r²SCAN+rVV10 predicts that the Cu(110)–1L PbI2 interface has an unrelaxed separation energy per unit area of 0.509 J m-2, an equilibrium interlayer distance d_eq of 2.53 Å, a WF of the contact of 4.45 eV and a vacuum level change (sheet-covered minus bare surface) of -0.578 eV.